HSE06 with spin-orbit coupling predicts that monoclinic WO2 in P21/c has an energy gap Eg from HSE06 with spin-orbit interaction of 0.00 eV, an E_inv (HSE06, negative for inverted bands) of 0.49 eV and a HSE06 topologically non-trivial gap of 0.00 eV.
HSE06 with spin-orbit coupling gives Pb4Bi2Te in R-3m an energy gap Eg from HSE06 with spin-orbit interaction of 0.00 eV.
HSE06 with spin-orbit coupling predicts that CaFe3NiP12 in R-3 has an energy gap Eg from HSE06 with spin-orbit interaction of 0.06 eV and an E_inv (HSE06, negative for inverted bands) of 0.06 eV.